Crystal; Symmetry; Method; Absorption of a small sphere in water (400 to 700 nm) [μm²/μm³]; Absorption of a small sphere in water (700 to 1350 nm) [μm²/μm³]
Ir₆TaZr; P4/mmm, #123; r2SCAN; 6.8; 4.8